Computed values

Na2Rh3PdB4 [C2]
functional: r²SCAN
magnetic moment: 0.00 μB per formula unit

Ti3VS5Se3 [P3m1]
functional: PBE+D3(BJ)
remark: another spin order may be lower
magnetic moment: 0.79 μB per formula unit

Mn2PAs [Pmn21]
functional: PBEsol
remark: another spin order may be lower
magnetic moment: 2.96 μB per formula unit

Mn6Zn2CN [P4/mmm]
functional: r²SCAN
remark: the magnetic order is undecided
magnetic moment: 5.83 μB per formula unit

BaAlGeN3 [Cc]
functional: HSE06
magnetic moment: 0.00 μB per formula unit

Fe2Co3Ni3 [R-3m]
functional: PBE
remark: another spin order may be lower
magnetic moment: 12.62 μB per formula unit

Cr2SeTe [P-3m1]
functional: HSE06
remark: another spin order may be lower
magnetic moment: 8.00 μB per formula unit

HfOF2 [I4_122]
functional: r2SCAN+rVV10
magnetic moment: 0.00 μB per formula unit

SrCu(TeO3)2 [C2/c]
functional: r²SCAN
magnetic moment: 0.00 μB per formula unit

Zn4BeS5 [I-4m2]
functional: r2SCAN+rVV10
magnetic moment: 0.00 μB per formula unit

Fe8GaP4 [I4/m]
functional: PBEsol
remark: another spin order may be lower
magnetic moment: 9.26 μB per formula unit

Cs2NaGaF6 [Fm-3m]
functional: HSE06
magnetic moment: 0.00 μB per formula unit